First-principles data

## Rb3LiCe2S6 (C2/m)
DFT-HSE06 results
calculated E_g (direct): 2.54 eV
calculated band gap including spin-orbit coupling: 2.38 eV

## rhombohedral Al2LiSbO6 (R3, no. 146)
DFT-HSE06 results
calculated E_g (direct): 5.17 eV
calculated band gap including spin-orbit coupling: 5.11 eV
calculated minimum vertical band gap in the presence of SOC: 5.16 eV

## orthorhombic RuZnSr2O5 (Cmc2_1, no. 36)
DFT-HSE06 results
calculated E_g (direct): 2.53 eV

## triclinic PtN2H6Cl2 (P-1, no. 2)
DFT-HSE06 results
calculated E_g (direct): 3.17 eV
calculated band gap including spin-orbit coupling: 3.09 eV
calculated minimum vertical band gap in the presence of SOC: 3.09 eV